{"compound": "PbHg4Te3Se2", "space_group": "C2/m, no. 12", "method": "r²SCAN", "average distance from the Hg site to its 6 nearest neighbors [Å]": 3.006}